Calculated properties

Sr2Cu2CoO2Se2 (I4/mmm); r2SCAN+rVV10; magnetic moment 0.00 μB/formula unit